crystal  space group  functional  remark  result
Pd$_2$B  I4/mcm, no. 140  BLYP  -  volume of the unit cell 152.6 Å³; number of formula units Z 4
NbWMo2S8  Pmm2  PBE+D3(BJ)  -  cell volume V 210.5 Å³; number of formula units Z 1
SrTeS3  P212121  r2SCAN+rVV10  -  unit cell volume 500.0 Å³; number of atoms in the cell 20; volume per atom 25.00 Å³
Al$_3$Rh$_2$Ta  P4mm, no. 99  r2SCAN  -  unit cell volume 86.95 Å³; number of formula units Z 1; volume per atom 14.49 Å³
SnLa$_3$C  Pm$\bar{3}$m, no. 221  r2SCAN+rVV10  -  unit cell volume 140.7 Å³; number of atoms in the cell 5
ZrWTi2N4  P-3m1  PBE  -  unit cell volume (8 atoms) 84.89 Å³
In$_5$PAs$_3$Sb  Imm2, no. 44  HSE06  -  unit cell volume 582.6 Å³; number of formula units Z 2; volume per atom 29.13 Å³
Ta$_2$LaCeSe$_2$  P4mm, no. 99  SevenNet-l3i5 (machine-learned potential)  -  unit-cell volume (6 atoms) 156.6 Å³
trigonal BaSi$_2$  -  r2SCAN+D3(BJ)  -  unit cell volume 75.27 Å³; number of atoms in the cell 3
Ba3SiS5  I4/mcm  PBEsol  -  unit cell volume (36 atoms) 929.2 Å³; volume per atom 25.81 Å³
RuHf$_2$N$_3$  P$\bar{3}$m1, no. 164  SevenNet-l3i5 (machine-learned potential)  -  cell volume (12 atoms) 135.5 Å³
Al$_5$PdLa  P4/mmm, no. 123  HSE06  -  volume of the unit cell (Z = 1) 136.4 Å³
Pb$_2$La$_4$O  I4/mmm, no. 139  r2SCAN  -  conventional cell volume 425.3 Å³; number of formula units Z 2; volume per atom 30.38 Å³
InTl$_2$Mn$_3$Ti$_6$  Cmmm, no. 65  PBEsol  doubtful: it relaxed to a cell whose proportions differ from the given one's by over 8%  unit cell volume (Z = 2) 380.8 Å³; volume per atom 15.86 Å³
Al$_2$Ag$_2$La  I4/mmm, no. 139  PET-MAD-S 1.6 (machine-learned potential)  doubtful: it relaxed to a cell whose proportions differ from the given one's by over 8%  unit-cell volume (Z = 2) 212.0 Å³
orthorhombic NbCaO$_3$  -  r2SCAN  -  cell volume 244.5 Å³; number of atoms in the cell 20; volume per atom 12.23 Å³
NbTaO$_5$  I4mm, no. 107  PBE  -  volume of the unit cell 266.7 Å³; number of atoms in the cell 14
SiO$_2$  I$\bar{4}$2d, no. 122  r2SCAN  -  volume of the unit cell (Z = 4) 179.3 Å³
MoWTa$_2$Se$_8$  P$\bar{6}$m2, no. 187  rev-vdW-DF2  -  conventional cell volume 256.0 Å³; number of formula units Z 1
W3GeSi2  P4/mmm  PET-MAD-S 1.6 (machine-learned potential)  -  cell volume V (6 atoms) 85.80 Å³
Ba3Zr2Te3S4  I4/mmm  r2SCAN+rVV10  -  conventional cell volume 724.8 Å³; number of formula units Z 2; volume per atom 30.20 Å³
RhCo$_2$Si  P$\bar{3}$m1, no. 164  r2SCAN  -  unit cell volume 966.4 Å³; number of formula units Z 20; volume per atom 12.08 Å³
AlCaGe  I4$_1$md, no. 109  r2SCAN  -  cell volume (Z = 4) 270.6 Å³
CrNa$_2$SiO$_4$  P4/nmm, no. 129  r2SCAN+U  -  unit cell volume (16 atoms) 217.9 Å³; volume per atom 13.62 Å³